DFT-r2SCAN gives ZrAsO4 (Cm) (at 600 K) a median group velocity v_g of the heat carriers in the most thermally resistive direction of 1.6 km s⁻¹ and a τ_median of heat carriers along the axis of smallest κ of 3.9 ps.
DFT-r2SCAN predicts that BaPtO3 (P63mc) (at 600 K) has a median phonon group velocity (heat-carrying modes, κ_max direction) of 4.8 km s⁻¹ and a κ-weighted median phonon lifetime for transport along the most conductive direction of 2.1 ps.
r²SCAN+rVV10 gives CrGeS3 (P21/m) (at 300 K) a median phonon group velocity (heat-carrying modes, κ_max direction) of 2.6 km s⁻¹ and a κ-weighted median phonon lifetime for transport along the most conductive direction of 8.8 ps.
DFT-r2SCAN predicts that CuTa2O6 (P-1) (at 300 K) has a median phonon group velocity (heat-carrying modes, κ_max direction) of 2.2 km s⁻¹ and a κ-weighted median phonon lifetime for transport along the most conductive direction of 14 ps.
r²SCAN+rVV10 predicts that SnMnS3 (Pnma) (at 300 K) has a median group velocity v_g of the heat carriers in the most thermally resistive direction of 1.6 km s⁻¹ and a τ_median of heat carriers along the axis of smallest κ of 17 ps.
r²SCAN+rVV10 predicts that MgSe (P63/m) (at 300 K) has a median group velocity v_g of the heat carriers in the most thermally resistive direction of 1.3 km s⁻¹ and a τ_median of heat carriers along the axis of smallest κ of 43 ps.
r²SCAN+U gives FeZnSi2O6 (C2/c) (at 600 K) a median phonon group velocity (heat-carrying modes, κ_max direction) of 2.5 km s⁻¹ and a κ-weighted median phonon lifetime for transport along the most conductive direction of 2.2 ps.
DFT-r2SCAN gives TmNaS2 (R-3m) (at 300 K) a median phonon group velocity (heat-carrying modes, κ_max direction) of 1.6 km s⁻¹ and a κ-weighted median phonon lifetime for transport along the most conductive direction of 9.0 ps.
r²SCAN+rVV10 gives NbP2S6 (P1) (at 600 K) a median phonon group velocity (heat-carrying modes, κ_max direction) of 2.3 km s⁻¹ and a κ-weighted median phonon lifetime for transport along the most conductive direction of 6.7 ps.
r²SCAN+U gives Ni5Ca6O15 (P21) (at 300 K) a median phonon group velocity (heat-carrying modes, κ_max direction) of 3.2 km s⁻¹ and a κ-weighted median phonon lifetime for transport along the most conductive direction of 3.8 ps.
DFT-r2SCAN gives SrBOF3 (P21/c) (at 300 K) a median phonon group velocity (heat-carrying modes, κ_max direction) of 2.1 km s⁻¹ and a κ-weighted median phonon lifetime for transport along the most conductive direction of 1.4 ps.
r²SCAN+rVV10 predicts that hexagonal graphite (C) (at 600 K) has a median group velocity v_g of the heat carriers in the most thermally resistive direction of 2.3 km s⁻¹ and a τ_median of heat carriers along the axis of smallest κ of 5.9 ps.
r²SCAN+rVV10 predicts that sudovikovite (PtSe2) (at 600 K) has a median phonon group velocity (heat-carrying modes, κ_max direction) of 2.1 km s⁻¹ and a κ-weighted median phonon lifetime for transport along the most conductive direction of 13 ps.
DFT-r2SCAN gives Cr2CaSrO8 (I-4m2) (at 300 K) a median speed of heat-carrying phonons of 3.1 km s⁻¹.
r²SCAN+rVV10 gives SmSI (R-3m) (at 600 K) a median phonon group velocity (heat-carrying modes, κ_max direction) of 1.3 km s⁻¹ and a κ-weighted median phonon lifetime for transport along the most conductive direction of 5.4 ps.
r²SCAN+rVV10 gives I-phase MoCu2S4 (at 600 K) a median group velocity v_g of the heat carriers in the most thermally resistive direction of 1.6 km s⁻¹ and a τ_median of heat carriers along the axis of smallest κ of 22 ps.
r²SCAN+rVV10 predicts that VRbP2S7 (C2) (at 300 K) has a median group velocity v_g of the heat carriers in the most thermally resistive direction of 1.1 km s⁻¹ and a τ_median of heat carriers along the axis of smallest κ of 3.5 ps.
DFT-r2SCAN gives Mo2Sr3N6 (Imm2) (at 600 K) a median phonon group velocity (heat-carrying modes, κ_max direction) of 2.7 km s⁻¹ and a κ-weighted median phonon lifetime for transport along the most conductive direction of 3.1 ps.
DFT-r2SCAN predicts that UScS3 (Cmcm) (at 600 K) has a median phonon group velocity (heat-carrying modes, κ_max direction) of 1.9 km s⁻¹ and a κ-weighted median phonon lifetime for transport along the most conductive direction of 4.7 ps.
r²SCAN+U predicts that TiS2O6 (P21/c) (at 300 K) has a median speed of heat-carrying phonons of 2.4 km s⁻¹.
r²SCAN+U gives CeH2CP2O6 (C2/m) (at 600 K) a median speed of heat-carrying phonons of 2.9 km s⁻¹ and a median lifetime of heat-carrying phonons of 5.5 ps.
DFT-r2SCAN predicts that calcium ferrite-type Al2CaO4 (at 300 K) has a median phonon group velocity (heat-carrying modes, κ_max direction) of 3.4 km s⁻¹ and a κ-weighted median phonon lifetime for transport along the most conductive direction of 2.9 ps.
DFT-r2SCAN gives IrLiK3O4 (C2/c) (at 300 K) a median group velocity v_g of the heat carriers in the most thermally resistive direction of 1.7 km s⁻¹ and a τ_median of heat carriers along the axis of smallest κ of 4.6 ps.
DFT-r2SCAN gives K2CaC2O6 (R-3m) (at 300 K) a median speed of heat-carrying phonons of 2.5 km s⁻¹.
r²SCAN+rVV10 predicts that K2B2Se7 (C2/c) (at 600 K) has a median group velocity v_g of the heat carriers in the most thermally resistive direction of 1.0 km s⁻¹ and a τ_median of heat carriers along the axis of smallest κ of 7.9 ps.
r²SCAN+rVV10 predicts that Ba3BiN (P63/mmc) (at 300 K) has a median phonon group velocity (heat-carrying modes, κ_max direction) of 1.9 km s⁻¹ and a κ-weighted median phonon lifetime for transport along the most conductive direction of 5.1 ps.
DFT-r2SCAN predicts that ZnBaB2O5 (C2) (at 300 K) has a median phonon group velocity (heat-carrying modes, κ_max direction) of 2.5 km s⁻¹ and a κ-weighted median phonon lifetime for transport along the most conductive direction of 7.1 ps.
r²SCAN+rVV10 predicts that CdErCsTe3 (Cmcm) (at 300 K) has a median group velocity v_g of the heat carriers in the most thermally resistive direction of 0.70 km s⁻¹ and a τ_median of heat carriers along the axis of smallest κ of 15 ps.
r²SCAN+rVV10 predicts that LaHBr2 (P63/mmc) (at 600 K) has a median group velocity v_g of the heat carriers in the most thermally resistive direction of 1.2 km s⁻¹ and a τ_median of heat carriers along the axis of smallest κ of 19 ps.
r²SCAN+rVV10 gives Mo2TeSe3 (P3m1) (at 300 K) a median phonon group velocity (heat-carrying modes, κ_max direction) of 2.3 km s⁻¹ and a κ-weighted median phonon lifetime for transport along the most conductive direction of 32 ps.
r²SCAN+rVV10 gives ScLaSe3 (Pnma) (at 300 K) a median phonon group velocity (heat-carrying modes, κ_max direction) of 1.3 km s⁻¹ and a κ-weighted median phonon lifetime for transport along the most conductive direction of 4.6 ps.
DFT-r2SCAN gives HfMnSr2S5 (Cmc21) (at 300 K) a median phonon group velocity (heat-carrying modes, κ_max direction) of 1.5 km s⁻¹ and a κ-weighted median phonon lifetime for transport along the most conductive direction of 5.3 ps.